Simulation summary

compound; symmetry; system; theory; formation energy per atom [eV/atom]; experiment
BaGeP₂S₈; C2/m; -; PBEsol; -0.5; -
LaTiNi2Ge2; P-3m1; -; MS0; -0.8; -
Au₂Ag₄Ca₄O₉; P3̄; spin-restricted; r2SCAN; -1.3; -
InNaRb₂ICl₃; Pm; -; PET-MAD-S 1.6 (machine-learned potential); -1.7; -
Cu2ZnSiSSe3; P1; -; PET-MAD-S 1.6 (machine-learned potential); -0.5; -
HfZrTa4Mo2C6; Pm; -; PBEsol; -0.5; -
lanthanum fluoride; Pnma; -; r2SCAN; -4.5; LaF3 (P-3c1): formation enthalpy = -421 kcal/mol, or -4.56 eV/atom (298 K)
C₅H₃ClN₆Pd; C2/c; -; r2SCAN+rVV10; 0.1; -